{"formula": "Y4Te3Se4", "sg": "No. 12", "xc": "TM", "unit cell volume [Å³]": 642.8, "number of atoms in the cell": 22, "volume per atom [Å³]": 29.22}
{"formula": "ordered Mg0.6Cd0.4O", "sg": "No. 166", "xc": "r²SCAN", "unit cell volume (hexagonal axes) [Å³]": 324.0, "number of atoms in the cell": 30}
{"formula": "delta-MoN", "sg": "No. 186", "xc": "r²SCAN", "cell volume (16 atoms) [Å³]": 161.4}
{"formula": "Ce5NdN6", "sg": "No. 12", "xc": "r²SCAN", "unit cell volume [Å³]": 395.0, "number of atoms in the cell": 24}
{"formula": "Ru5Ni3Ag2", "sg": "No. 65", "xc": "PBE", "unit cell volume [Å³]": 273.8, "number of formula units Z": 2, "volume per atom [Å³]": 13.69}
{"formula": "MgCuF4", "sg": "No. 65", "xc": "PET-OMat-S (machine-learned potential)", "unit cell volume [Å³]": 138.1, "number of formula units Z": 2}
{"formula": "body-centered cubic Ni", "xc": "r²SCAN", "unit cell volume [Å³]": 21.21, "number of atoms in the cell": 2}
{"formula": "Cs3Al11O18", "sg": "No. 11", "xc": "r²SCAN+rVV10", "volume of the unit cell (Z = 2) [Å³]": 789.8}